Simulation summary

At the r2SCAN, harmonic, at constant volume level, MgCdGe2P4 (I-4) shows a C_V(298 K) from r2SCAN harmonic phonons of 175.2 J/(mol K).
At the r2SCAN+rVV10, harmonic, at constant volume level, MgBe4Se4S (R3m) (element: Mg) shows a C_V(298 K) from r2SCAN harmonic phonons of 202 J/(mol K).
At the r2SCAN, harmonic, at constant volume level, Hf2V3Re (P63/mmc) shows a C_V(298 K) from r2SCAN harmonic phonons of 140.4 J/(mol K).
According to r2SCAN, harmonic, at constant volume, MnZr2Se4 (C2/m) has a C_V(298 K) from r2SCAN harmonic phonons of 166.6 J/(mol K).